Computed values

NaAgPdCl6 [P42nm] | r²SCAN | conventional cell volume: 428.2 Å³ | number of formula units Z: 2 | volume per atom: 23.79 Å³
RbHf6(CN2)2F21 [C2/m] | r²SCANh | unit cell volume: 2199 Å³ | number of formula units Z: 4
MgCd4Te5 [I-4m2] | GGA-PBEsol | unit-cell volume (20 atoms): 681.0 Å³
Ga6As5Sb [P3m1] | r²SCAN | cell volume V (12 atoms): 284.7 Å³
RuRh4Co5 [P4/mmm] | r²SCAN | unit cell volume: 129.9 Å³ | number of atoms in the cell: 10
Au4Mg3In5 [P-43m] | HISS | unit-cell volume: 272.0 Å³ | number of atoms in the cell: 12
Rb2LiPbF6 [R-3m] | r²SCAN | conventional cell volume (hexagonal axes, 60 atoms): 1061 Å³ | volume per atom: 17.69 Å³
Zr4TiC2N3 [C2/m] | r²SCAN | unit cell volume: 239.6 Å³ | number of formula units Z: 2
GaAlS3 [Cmc21] | rVV10 | unit cell volume (Z = 4): 403.1 Å³
CuAsF6 (copper(I) hexafluoroarsenate) [P-31c] | r²SCAN | cell volume (Z = 2): 201.9 Å³
CdHgZn3O5 [R3m] | GGA-PBEsol | volume of the unit cell (hexagonal axes): 408.0 Å³ | number of atoms in the cell: 30
Eu2Pd6Cu [Fm-3m] | r²SCAN | volume of the conventional unit cell: 661.7 Å³ | number of formula units Z: 4